Task: estimate the HSE06 result for GaAl₅N₅As (P1) (under biaxial strain of -1.2% in the (001) plane).
Answer: distance from nitrogen to the furthest atom in its first coordination sphere 2.022 angstrom and perpendicular strain ε_⊥ along the (001) normal 0.962 %